Simulation summary

SrGd₂O₄(101) (Pnma) with a NiSi₂(111) (Fm3̄m) overlayer by r²SCAN+rVV10 (remark: this method failed a lab check: work of separation) → work of separation 1.26 J/m²
HfO₂(101) (P4₂/nmc) with a Ca₂PI(0001) (R3̄m) overlayer by r²SCAN+rVV10 → work of separation 0.183 J/m², shortest distance across 3.16 Å, interface dipole -0.462 eV
CsCl(110) (Pm3̄m) with an Al(100) (Fm3̄m) overlayer by r²SCAN+rVV10 (remark: this method failed a lab check: work of separation) → work of separation 0.274 J/m²
TiS₃(001) (P2₁/m) with an AgInSe₂(110) (I4̄2d) overlayer by r²SCAN+rVV10 → work of separation 0.23 J/m², shortest distance across 3.38 Å, interface dipole 0.03 eV
ZnGeP₂(101) (I4̄2d) with a Mo₂GaC(0001) (P6₃/mmc) overlayer by r²SCAN+rVV10 (remark: this method failed a lab check: work of separation) → work of separation 3.11 J/m²
Ba(110) on B-ended Ta2B(001) (CuAl2 structure) by r²SCAN+rVV10 → work of separation 2.14 J/m², work of adhesion (at most twice the metal's surface energy) 0.80 J/m², contact angle 0 degrees, spacing 2.33 Å
P4/ncc Sr3SiO5(100) on P-3m1 La2O3(0001) by r²SCAN+rVV10 → work of separation 0.884 J/m², shortest distance across 2.36 Å, interface dipole -1.41 eV
Hf₅Te₄(110) (I4/m) with a Nb₃Si₂(100) (P4/mbm) overlayer, fit 2 by r²SCAN+rVV10 → work of separation 2.11 J/m², shortest distance across 2.62 Å, contact potential -0.0674 eV
Fm-3m KCl(100) on P3121 Te(10-10) by r²SCAN+rVV10 → work of separation 0.204 J/m², shortest distance across 3.35 Å, interface dipole -0.396 eV
TbZn(111) (Pm3̄m) with a Sn(100) (I4₁/amd) overlayer, fit 3 by r²SCAN+rVV10 → work of separation 2.10 J/m², shortest distance across 2.71 Å, contact potential 0.475 eV
Fm-3m Al(100) on Immm Li2PdO2(011) by r²SCAN+rVV10 (remark: this method failed a lab check: work of separation) → work of separation 1.09 J/m²
Si₃N₄(0001) (P6₃/m) with a SrH₂(001) (Pnma) overlayer by r²SCAN+rVV10 → work of separation 3.06 J/m², shortest distance across 1.52 Å, interface dipole -2.47 eV